crystal, space group, system, method, result
CaWN2, "P63/mmc, hexagonal", temperature: 300, "Boltzmann equation in PET-MAD, on a structure that the potential relaxed and DFT didn't", "off-diagonal share of the lattice thermal conductivity at 300 K in an MLIP-based BTE calculation 0.0 %; four-phonon scattering rate normalized to the total rate for heat-carrying phonons at 300 K (BTE with MLP force constants) 3 %; Λ_50 at 300 K (phonon BTE, MLIP) 102.2 nm"
Sb2O3, "C2/m, monoclinic", temperature: 300, "Boltzmann equation in PET-MAD, on a structure that the potential relaxed and DFT didn't", "off-diagonal share of the lattice thermal conductivity at 300 K in an MLIP-based BTE calculation 7 %; four-phonon scattering rate normalized to the total rate for heat-carrying phonons at 300 K (BTE with MLP force constants) 9 %; Λ_50 at 300 K (phonon BTE, MLIP) 14.6 nm"
K2Tl2Al3F13, "P21/m, monoclinic", temperature: 300, "Boltzmann equation in PET-MAD, on a structure that the potential relaxed and DFT didn't", "off-diagonal share of the lattice thermal conductivity at 300 K in an MLIP-based BTE calculation 49 %; four-phonon scattering rate normalized to the total rate for heat-carrying phonons at 300 K (BTE with MLP force constants) 12 %; Λ_50 at 300 K (phonon BTE, MLIP) 1.5 nm"
Sr3BN2I3, "P21/m, monoclinic", temperature: 300, "Boltzmann equation in PET-MAD, on a structure that the potential relaxed and DFT didn't", "off-diagonal share of the lattice thermal conductivity at 300 K in an MLIP-based BTE calculation 7 %; four-phonon scattering rate normalized to the total rate for heat-carrying phonons at 300 K (BTE with MLP force constants) 10 %; Λ_50 at 300 K (phonon BTE, MLIP) 16.9 nm"
RuSbAs, "P21/c, monoclinic", temperature: 300, "Boltzmann equation in PET-OMat, on a structure that the potential relaxed and DFT didn't", "off-diagonal share of the lattice thermal conductivity at 300 K in an MLIP-based BTE calculation 1 %; four-phonon scattering rate normalized to the total rate for heat-carrying phonons at 300 K (BTE with MLP force constants) 4 %; Λ_50 at 300 K (phonon BTE, MLIP) 65.7 nm"
Na3AgPb2O6, C2/m, temperature: 300, "Boltzmann equation in PET-MAD, on a structure that the potential relaxed and DFT didn't", "off-diagonal share of the lattice thermal conductivity at 300 K in an MLIP-based BTE calculation 21 %; four-phonon scattering rate normalized to the total rate for heat-carrying phonons at 300 K (BTE with MLP force constants) 17 %; Λ_50 at 300 K (phonon BTE, MLIP) 10.0 nm"
SrTeS3, P212121, temperature: 300, "Boltzmann equation in PET-MAD, on a structure that the potential relaxed and DFT didn't", "off-diagonal share of the lattice thermal conductivity at 300 K in an MLIP-based BTE calculation 40 %; four-phonon scattering rate normalized to the total rate for heat-carrying phonons at 300 K (BTE with MLP force constants) 11 %; Λ_50 at 300 K (phonon BTE, MLIP) 3.3 nm"
NaRhO2, "R-3m, rhombohedral", temperature: 300, "Boltzmann equation in PET-MAD, on a structure that the potential relaxed and DFT didn't", "off-diagonal share of the lattice thermal conductivity at 300 K in an MLIP-based BTE calculation 1 %; four-phonon scattering rate normalized to the total rate for heat-carrying phonons at 300 K (BTE with MLP force constants) 10 %; Λ_50 at 300 K (phonon BTE, MLIP) 67.3 nm"
Cs2Cu2TiSe4, "P42/mcm, tetragonal", temperature: 300, "Boltzmann equation in PET-MAD, on a structure that the potential relaxed and DFT didn't", "off-diagonal share of the lattice thermal conductivity at 300 K in an MLIP-based BTE calculation 10 %; four-phonon scattering rate normalized to the total rate for heat-carrying phonons at 300 K (BTE with MLP force constants) 18 %; Λ_50 at 300 K (phonon BTE, MLIP) 14.7 nm"
NaAg2BiO4, "P2/c, monoclinic", temperature: 300, "Boltzmann equation in PET-MAD, on a structure that the potential relaxed and DFT didn't", "off-diagonal share of the lattice thermal conductivity at 300 K in an MLIP-based BTE calculation 27 %; four-phonon scattering rate normalized to the total rate for heat-carrying phonons at 300 K (BTE with MLP force constants) 15 %; Λ_50 at 300 K (phonon BTE, MLIP) 3.7 nm"
NaBaP, "F-43m, cubic", "temperature: 300, grain: 50", "Boltzmann equation in PET-MAD, on a structure that the potential relaxed and DFT didn't", "off-diagonal share of the lattice thermal conductivity at 300 K in an MLIP-based BTE calculation 3 %; four-phonon scattering rate normalized to the total rate for heat-carrying phonons at 300 K (BTE with MLP force constants) 22 %; Λ_50 at 300 K (phonon BTE, MLIP) 55.4 nm; mean LTC in 50 nm grains at 300 K from Boltzmann transport calculations using a machine-learned force field 1.52 W/m-K"
HfSeS, "P-3m1, trigonal", temperature: 300, "Boltzmann equation in PET-OMAD, on a structure that the potential relaxed and DFT didn't", "off-diagonal share of the lattice thermal conductivity at 300 K in an MLIP-based BTE calculation 1 %; four-phonon scattering rate normalized to the total rate for heat-carrying phonons at 300 K (BTE with MLP force constants) 8 %; Λ_50 at 300 K (phonon BTE, MLIP) 50.3 nm"